When ruthenium replacing gallium (Ru<sub>Ga</sub>) in wurtzite gallium nitride is calculated with hybrid DFT (HSE06) (remark: further charges may be stable), the transition level above valence band (+2/+1) is 0.47 eV, the transition level below conduction band (+2/+1) is 2.73 eV, the transition level above valence band (+1/0) is 2.48 eV and the transition level below conduction band (+1/0) is 0.72 eV.